Calculated properties

At the GGA-PBEsol level, CsISO2 (space group No. 8) shows a static permittivity of 6.9.
At the GGA-PBEsol level, RbMgSbCl6 (space group No. 149) shows a static permittivity of 8.6.